First-principles data

Q: What does PBEsol+DMFT give for LaNi2GeSb (No. 129)?
A: The linear specific heat coefficient γ is 6.260 mJ/(mol K²).

Q: What does r2SCAN give for CaMgPtIn (No. 36)?
A: The energy above the convex hull is 0.0 meV/atom, the cohesive energy per atom is 3.76 eV atom⁻¹, the electronic DOS g(EF) is 0.38 per eV per atom, the unrenormalized Sommerfeld coefficient γ0 is 3.56 mJ/(mol K²), the mass density is 6.95 g/cm3 and the energy of formation including the spin-orbit interaction is -0.779 eV atom⁻¹.

Q: What does PBEsol+DMFT give for Pt3Ni4Cu (No. 139) (under 15 GPa pressure)?
A: The linear specific heat coefficient γ is 46.224 mJ/(mol K²).

Task: estimate the r2SCAN result for Sr2RuGa3 (No. 194).
Answer: energy above the convex hull 63 meV/atom, cohesive energy per atom 3.47 eV atom⁻¹, electronic DOS g(EF) 0.54 per eV per atom, unrenormalized Sommerfeld coefficient γ0 7.62 mJ/(mol K²) and mass density 6.21 g/cm3

Q: What does r2SCAN give for Hf2Pd2In (No. 127)?
A: The energy above the convex hull is 10 meV/atom, the cohesive energy per atom is 5.34 eV atom⁻¹, the electronic DOS g(EF) is 0.47 per eV per atom, the unrenormalized Sommerfeld coefficient γ0 is 5.50 mJ/(mol K²), the mass density is 12.01 g/cm3 and the energy of formation including the spin-orbit interaction is -0.676 eV atom⁻¹.

Task: estimate the PBEsol+DMFT result for a (100)-oriented surface of CoPdSi (No. 129) (t_film = 10.5 Å).
Answer: linear specific heat coefficient γ 11.706 mJ/(mol K²)

Task: estimate the r2SCAN result for AcTcPO (P4/nmm).
Answer: energy above the convex hull 0.0 meV/atom, cohesive energy per atom 6.08 eV atom⁻¹, electronic DOS g(EF) 0.50 per eV per atom, unrenormalized Sommerfeld coefficient γ0 4.72 mJ/(mol K²), mass density 8.10 g/cm3 and energy of formation including the spin-orbit interaction -2.077 eV atom⁻¹

Q: What does r2SCAN give for Be3CdTe4 (Cm)?
A: The average linear CTE at room temperature is 7.938 ppm/°C, the Grüneisen γ(300 K) is 0.878, the molar heat capacity at constant pressure and 300 K is 177.60 J/(mol K) and the entropy at 298.15 K is 256.96 J/(mol K).

Q: What does r2SCAN give for Y2Co3Ni (No. 166)?
A: The energy above the convex hull is 33 meV/atom, the cohesive energy per atom is 4.69 eV atom⁻¹, the electronic DOS g(EF) is 0.30 per eV per atom, the unrenormalized Sommerfeld coefficient γ0 is 4.26 mJ/(mol K²) and the mass density is 7.38 g/cm3.

Q: What does r²SCAN+rVV10 give for 1T-tin diselenide (SnSe2) (No. 164)?
A: The Cv(50 K) is 27.0 J/(mol K), the Cv(100 K) is 53.4 J/(mol K), the Cv(200 K) is 68.4 J/(mol K), the Cv(298 K) is 71.7 J/(mol K), the Cv(600 K) is 74.1 J/(mol K) and the Cv(1000 K) is 74.4 J/(mol K).
When it is measured, the heat capacity is 76.7 J/(mol K) (298.15 K).

Task: estimate the r2SCAN result for copper-zirconium-aluminum-cobalt-hafnium amorphous alloy (44 at.% Cu, 44 at.% Zr, 8 at.% Al, 2 at.% Co and 2 at.% Hf) (remark: a learned potential made the glass).
Answer: lattice vibrational entropy at room temperature 4.29 k_B per atom and E_ZPE 28.9 meV/atom

Task: estimate the r2SCAN result for Pu2Ir3Si (No. 166).
Answer: energy above the convex hull 0.0 meV/atom, cohesive energy per atom 6.31 eV atom⁻¹, electronic DOS g(EF) 0.81 per eV per atom, unrenormalized Sommerfeld coefficient γ0 11.40 mJ/(mol K²), mass density 17.43 g/cm3 and energy of formation including the spin-orbit interaction -0.909 eV atom⁻¹

Q: What does PBEsol give for Nb3Co (No. 223)?
A: The lowest zone-center optical phonon frequency (negative if imaginary) is 117.7 1/cm, the average linear CTE at room temperature is 6.093 ppm/°C, the Grüneisen γ(300 K) is 1.488, the molar heat capacity at constant pressure and 300 K is 97.76 J/(mol K) and the entropy at 298.15 K is 131.64 J/(mol K).

Q: What does r2SCAN give for Fe-alloyed Pd7Ga3 (Fe site fraction 6/14 on the Pd sublattice) (remark: it fails the test of stability)?
A: The excess volume relative to the pure elements is -8.91 %, the ΔHf is -0.3341 eV/atom and the reaction energy for formation from competing phases is 0.1277 eV/atom.

Q: What does r2SCAN give for Hf6AlBi2 (No. 189)?
A: The energy above the convex hull is 0.0 meV/atom, the cohesive energy per atom is 5.44 eV atom⁻¹, the electronic DOS g(EF) is 0.18 per eV per atom, the unrenormalized Sommerfeld coefficient γ0 is 3.87 mJ/(mol K²), the mass density is 12.58 g/cm3 and the energy of formation including the spin-orbit interaction is -0.276 eV atom⁻¹.

Q: What does r²SCAN+rVV10 give for KEuZnTe3 (No. 63)?
A: The energy above the convex hull is 44 meV/atom, the cohesive energy per atom is 3.24 eV atom⁻¹, the electronic DOS g(EF) is 0.54 per eV per atom, the unrenormalized Sommerfeld coefficient γ0 is 7.68 mJ/(mol K²), the mass density is 5.28 g/cm3 and the energy of formation including the spin-orbit interaction is -1.158 eV atom⁻¹.

Task: estimate the PBEsol+DMFT result for a (110)-oriented surface of B2 RhGa (t_film = 4.2 Å).
Answer: linear specific heat coefficient γ 3.268 mJ/(mol K²)

Q: What does r2SCAN give for Pa3Hg (No. 123)?
A: The energy above the convex hull is 0.0 meV/atom, the cohesive energy per atom is 4.93 eV atom⁻¹, the electronic DOS g(EF) is 1.69 per eV per atom, the unrenormalized Sommerfeld coefficient γ0 is 15.96 mJ/(mol K²), the mass density is 15.32 g/cm3 and the energy of formation including the spin-orbit interaction is -0.060 eV atom⁻¹.

Task: estimate the r2SCAN result for PdSn4 alloyed with Ag at 2 of 4 Pd positions and Ga at 2 of 16 Sn positions.
Answer: excess volume relative to the pure elements -1.66 %, ΔHf -0.0879 eV/atom and reaction energy for formation from competing phases 0.0466 eV/atom

Q: What does r2SCAN give for NbRuAs (No. 216)?
A: The lowest zone-center optical phonon frequency (negative if imaginary) is 200.9 1/cm, the average linear CTE at room temperature is 5.871 ppm/°C, the Grüneisen γ(300 K) is 1.595, the molar heat capacity at constant pressure and 300 K is 69.69 J/(mol K) and the entropy at 298.15 K is 85.11 J/(mol K).

Q: What does r2SCAN give for Y2NiPt4Ge3 (No. 115)?
A: The energy above the convex hull is 60 meV/atom, the cohesive energy per atom is 5.60 eV atom⁻¹, the electronic DOS g(EF) is 0.63 per eV per atom, the unrenormalized Sommerfeld coefficient γ0 is 14.7 mJ/(mol K²), the mass density is 11.46 g/cm3 and the energy of formation including the spin-orbit interaction is -0.862 eV atom⁻¹.

Q: What does r2SCAN give for LaRu4P4 (No. 123)?
A: The energy above the convex hull is 55 meV/atom, the cohesive energy per atom is 5.61 eV atom⁻¹, the electronic DOS g(EF) is 0.44 per eV per atom, the unrenormalized Sommerfeld coefficient γ0 is 9.27 mJ/(mol K²) and the mass density is 6.87 g/cm3.

Q: What does r2SCAN give for WMo2 (No. 2)?
A: The energy above the convex hull is 5 meV/atom, the cohesive energy per atom is 6.41 eV atom⁻¹, the electronic DOS g(EF) is 0.48 per eV per atom, the unrenormalized Sommerfeld coefficient γ0 is 3.39 mJ/(mol K²), the mass density is 13.22 g/cm3 and the energy of formation including the spin-orbit interaction is 0.007 eV atom⁻¹.

Task: estimate the PBEsol+DMFT result for MgZrRu4 (No. 216) (biaxial ε∥ = +1%, (001) plane).
Answer: linear specific heat coefficient γ 21.024 mJ/(mol K²)